Simulation summary

According to r2SCAN, orthorhombic Ta2Ba2O7 (space group No. 63) has a B of 94.4 GPa.
At the r2SCAN level, monoclinic AlGaBi2O6 (space group No. 14) shows a B of 188 GPa.
At the r2SCAN+rVV10 level, rhombohedral Pb2TlKCl6 (space group No. 146) shows a B of 11.9 GPa.
According to r2SCAN, Sr4YMg5 (space group P4/mmm) has a B of 23.8 GPa.